Computed values

At the PET-OMat-S (machine-learned potential) level, RuCoNiPdSi8 [#160] shows a unit cell volume (hexagonal axes) of 516.2 Å³ and a number of formula units Z of 3.
At the PBEsol level, KLaRu2O6 [#123] shows a conventional cell volume of 119.2 Å³ and a number of atoms in the cell of 10.
At the r2SCAN level, La4BiO4Br [#12] shows a cell volume V of 452.2 Å³ and a number of atoms in the cell of 20.
At the SCAN+rVV10 level, FeSn2 [I4/mcm] (remark: doubtful) shows a volume of the unit cell of 225.6 Å³, a number of formula units Z of 4 and a volume per atom of 18.80 Å³.
At the r2SCAN level, HgBe3S3Te [P3m1] shows a conventional cell volume of 153.0 Å³ and a number of formula units Z of 1.
At the PBEsol level, RbZnCdBO3Cl2 [#146] shows a cell volume V (hexagonal axes, Z = 3) of 623.8 Å³.
According to r2SCAN, TiSn3C4 [R3m] has a volume of the unit cell (hexagonal axes, 24 atoms) of 368.2 Å³.
According to r2SCAN, Ca6Al2Sb [Immm] has a conventional cell volume of 1151 Å³ and a number of formula units Z of 4.
At the r2SCAN level, Zr6PtSe2 [#189] shows a volume of the unit cell of 181.6 Å³ and a number of atoms in the cell of 9.
At the PBEsol level, Cu2CrSnSe4 [#121] shows a cell volume V (Z = 2) of 365.6 Å³.
At the r²SCAN+SOC level, Sn2SiC [R3m] shows a cell volume (hexagonal axes) of 472.7 Å³, a number of formula units Z of 6 and a volume per atom of 19.70 Å³.
According to r²SCAN+rVV10, NaSnP [#186] has a unit cell volume of 155.0 Å³, a number of atoms in the cell of 6 and a volume per atom of 25.84 Å³.
According to LDA, Ba3Pb5O8 [#107] (remark: doubtful: it relaxed to a cell whose proportions differ from the given one's by over 8%) has a unit-cell volume (Z = 2) of 597.1 Å³ and a volume per atom of 18.66 Å³.
According to PET-OMat-S (machine-learned potential), Sn4GeTe5 [#79] has a conventional cell volume of 642.6 Å³ and a number of formula units Z of 2.
According to r2SCAN, Pb3SnS4 [#65] has a unit-cell volume (16 atoms) of 418.6 Å³.
According to r²SCAN+rVV10, (CH6N3)(N3O4) [#2] has a unit-cell volume (68 atoms) of 605.2 Å³ and a volume per atom of 8.900 Å³.